[r2SCAN] trisilver arsenate (Ag3AsO4) (space group No. 161): electron occupation of the 4d subshell per silver atom = 9.9, normalized first moment of the occupied Ag 4d projected density of states about the VBM = -2.21 eV, electron occupation of the 4s subshell per arsenic atom = 0.5, normalized first moment of the occupied As 4s projected density of states about the VBM = -9.59 eV, electron occupation of the 4p subshell per arsenic atom = 1.2, normalized first moment of the occupied As 4p projected density of states about the VBM = -6.03 eV
[r2SCAN+rVV10] AgAlSe2 (space group P42/m): electron occupation of the 4d subshell per silver atom = 9.8, normalized first moment of the occupied Ag 4d projected density of states about the VBM = -2.96 eV, electron occupation of the 3p subshell per aluminum atom = 1.7, electron occupation of the 4p subshell per selenium atom = 4.6, normalized first moment of the occupied Se 4p projected density of states about the VBM = -2.35 eV
[r2SCAN] LaNiGe (space group I41md): electron occupation of the 4s subshell per germanium atom = 1.4, centre of gravity of the occupied Ge 4s states with respect to the Fermi energy = -8.52 eV, electron occupation of the 4p subshell per germanium atom = 3.1, centre of gravity of the occupied Ge 4p states with respect to the Fermi energy = -2.39 eV
[r2SCAN] shandite-type Pb2Pd3Se2: electron occupation of the 4d subshell per palladium atom = 9.2, centre of gravity of the occupied Pd 4d states with respect to the Fermi energy = -2.88 eV, electron occupation of the 6s subshell per lead atom = 1.8, centre of gravity of the occupied Pb 6s states with respect to the Fermi energy = -8.19 eV, electron occupation of the 6p subshell per lead atom = 1.9, centre of gravity of the occupied Pb 6p states with respect to the Fermi energy = -3.31 eV
[r2SCAN+U] Pb4Fe3O8Br (space group P4/mmm): electron occupation of the 6s subshell per lead atom = 1.9, normalized first moment of the occupied Pb 6s projected density of states about the VBM = -6.18 eV, electron occupation of the 6p subshell per lead atom = 1.0, normalized first moment of the occupied Pb 6p projected density of states about the VBM = -3.29 eV, electron occupation of the 3d subshell per iron atom = 5.7, normalized first moment of the occupied Fe 3d projected density of states about the VBM = -5.78 eV
[r2SCAN] HfN4NbY2 (space group No. 10): electron occupation of the 2p subshell per nitrogen atom = 4.1, centre of gravity of the occupied N 2p states with respect to the Fermi energy = -4.78 eV
[r2SCAN] Al2Au4ScY (space group No. 166): electron occupation of the 3p subshell per aluminum atom = 2.6, centre of gravity of the occupied Al 3p states with respect to the Fermi energy = -3.51 eV
[r2SCAN] CIrRu2Sc (space group No. 123): electron occupation of the 3d subshell per scandium atom = 1.7, centre of gravity of the occupied Sc 3d states with respect to the Fermi energy = -2.57 eV, electron occupation of the 4d subshell per ruthenium atom = 7.1, centre of gravity of the occupied Ru 4d states with respect to the Fermi energy = -2.63 eV, electron occupation of the 5d subshell per iridium atom = 7.7, centre of gravity of the occupied Ir 5d states with respect to the Fermi energy = -3.59 eV
[r2SCAN] Cu2HgS4Sn (space group No. 31): electron occupation of the 3d subshell per copper atom = 9.7, centre of gravity of the occupied Cu 3d states with respect to the Fermi energy = -1.91 eV, electron occupation of the 5d subshell per mercury atom = 10, centre of gravity of the occupied Hg 5d states with respect to the Fermi energy = -7.39 eV, electron occupation of the 5s subshell per tin atom = 1.2, centre of gravity of the occupied Sn 5s states with respect to the Fermi energy = -9.18 eV
[r2SCAN+rVV10] AcBr6CsIn2 (space group No. 146): electron occupation of the 5p subshell per cesium atom = 6.0, normalized first moment of the occupied Cs 5p projected density of states about the VBM = -7.61 eV, electron occupation of the 5s subshell per indium atom = 1.9, normalized first moment of the occupied In 5s projected density of states about the VBM = -2.22 eV, electron occupation of the 5p subshell per indium atom = 0.9, electron occupation of the 6d subshell per actinium atom = 1.6
[r2SCAN] Al2Cu3Ni (space group No. 65): electron occupation of the 3d subshell per nickel atom = 9.0, centre of gravity of the occupied Ni 3d states with respect to the Fermi energy = -1.89 eV, electron occupation of the 3d subshell per copper atom = 9.7, centre of gravity of the occupied Cu 3d states with respect to the Fermi energy = -3.67 eV, electron occupation of the 3p subshell per aluminum atom = 2.6, centre of gravity of the occupied Al 3p states with respect to the Fermi energy = -4.33 eV
[r2SCAN] AsCoP (space group No. 14): electron occupation of the 3d subshell per cobalt atom = 7.9, normalized first moment of the occupied Co 3d projected density of states about the VBM = -2.12 eV, electron occupation of the 4s subshell per arsenic atom = 1.7, normalized first moment of the occupied As 4s projected density of states about the VBM = -10.87 eV, electron occupation of the 4p subshell per arsenic atom = 3.4, normalized first moment of the occupied As 4p projected density of states about the VBM = -3.55 eV
[r2SCAN+rVV10] B4BiH3O9 (space group No. 2): electron occupation of the 2p subshell per boron atom = 1.1, normalized first moment of the occupied B 2p projected density of states about the VBM = -5.32 eV, electron occupation of the 2p subshell per oxygen atom = 4.9, normalized first moment of the occupied O 2p projected density of states about the VBM = -3.40 eV
[r2SCAN] Cu2GaIr (space group No. 216): electron occupation of the 4p subshell per gallium atom = 2.5, centre of gravity of the occupied Ga 4p states with respect to the Fermi energy = -4.52 eV
[r2SCAN] BiSnZr6 (space group No. 38): electron occupation of the 6s subshell per bismuth atom = 1.6, centre of gravity of the occupied Bi 6s states with respect to the Fermi energy = -11.90 eV, electron occupation of the 6p subshell per bismuth atom = 3.5, centre of gravity of the occupied Bi 6p states with respect to the Fermi energy = -3.77 eV
[r2SCAN] La4Sn2Bi (space group I-42d): electron occupation of the 5p subshell per tin atom = 3.0, centre of gravity of the occupied Sn 5p states with respect to the Fermi energy = -1.60 eV, electron occupation of the 6s subshell per bismuth atom = 1.6, centre of gravity of the occupied Bi 6s states with respect to the Fermi energy = -10.90 eV, electron occupation of the 6p subshell per bismuth atom = 3.6, centre of gravity of the occupied Bi 6p states with respect to the Fermi energy = -2.48 eV
[r2SCAN] Ag2CaS4Ti (space group No. 121): electron occupation of the 4d subshell per silver atom = 9.8, normalized first moment of the occupied Ag 4d projected density of states about the VBM = -3.06 eV, electron occupation of the 3d subshell per titanium atom = 2.6, normalized first moment of the occupied Ti 3d projected density of states about the VBM = -2.39 eV, electron occupation of the 3p subshell per sulfur atom = 5.0, normalized first moment of the occupied S 3p projected density of states about the VBM = -2.57 eV
[r2SCAN] Ce3Ni2B2N3 (space group I4/mmm): electron occupation of the 5d subshell per cerium atom = 1.8, centre of gravity of the occupied Ce 5d states with respect to the Fermi energy = -3.16 eV, electron occupation of the 4f subshell per cerium atom = 1.0, centre of gravity of the occupied Ce 4f states with respect to the Fermi energy = -1.00 eV, electron occupation of the 3d subshell per nickel atom = 8.7, centre of gravity of the occupied Ni 3d states with respect to the Fermi energy = -2.48 eV
[r2SCAN+rVV10] BaAu2SnSe4 (space group I222): electron occupation of the 5p subshell per barium atom = 6.0, normalized first moment of the occupied Ba 5p projected density of states about the VBM = -13.61 eV, electron occupation of the 5d subshell per gold atom = 9.6, normalized first moment of the occupied Au 5d projected density of states about the VBM = -3.56 eV, electron occupation of the 5s subshell per tin atom = 1.3, normalized first moment of the occupied Sn 5s projected density of states about the VBM = -8.74 eV
[r2SCAN] Au4SrZn (space group No. 12): electron occupation of the 5d subshell per gold atom = 9.8, centre of gravity of the occupied Au 5d states with respect to the Fermi energy = -4.50 eV, electron occupation of the 3d subshell per zinc atom = 10, centre of gravity of the occupied Zn 3d states with respect to the Fermi energy = -7.61 eV
[r2SCAN+rVV10] As4BaK5Zr (space group No. 9): electron occupation of the 3p subshell per potassium atom = 6.0, centre of gravity of the occupied K 3p states with respect to the Fermi energy = -14.28 eV, electron occupation of the 5p subshell per barium atom = 6.0, centre of gravity of the occupied Ba 5p states with respect to the Fermi energy = -13.13 eV, electron occupation of the 4d subshell per zirconium atom = 2.9, electron occupation of the 4s subshell per arsenic atom = 1.7
[r2SCAN] BF2GaO3Ra (space group No. 176): electron occupation of the 2p subshell per oxygen atom = 5.0, normalized first moment of the occupied O 2p projected density of states about the VBM = -2.09 eV, electron occupation of the 2p subshell per fluorine atom = 5.7, normalized first moment of the occupied F 2p projected density of states about the VBM = -2.38 eV
[r2SCAN] ZrTiCr4 (space group F-43m): electron occupation of the 4d subshell per zirconium atom = 3.2, centre of gravity of the occupied Zr 4d states with respect to the Fermi energy = -1.64 eV, electron occupation of the 3d subshell per titanium atom = 2.8, centre of gravity of the occupied Ti 3d states with respect to the Fermi energy = -1.20 eV, electron occupation of the 3d subshell per chromium atom = 5.1, centre of gravity of the occupied Cr 3d states with respect to the Fermi energy = -1.79 eV
[r2SCAN] AlAu2Sn (space group No. 11): electron occupation of the 5d subshell per gold atom = 9.6, centre of gravity of the occupied Au 5d states with respect to the Fermi energy = -5.48 eV, electron occupation of the 3p subshell per aluminum atom = 2.2, centre of gravity of the occupied Al 3p states with respect to the Fermi energy = -4.52 eV, electron occupation of the 5s subshell per tin atom = 1.7, centre of gravity of the occupied Sn 5s states with respect to the Fermi energy = -6.83 eV